GGA-PBEsol predicts that Ru2AlSi (space group No. 225) has a logarithmic average phonon frequency ω_log of 21.7 meV and a twice the first moment of the Eliashberg function α²F(ω) of 210 meV².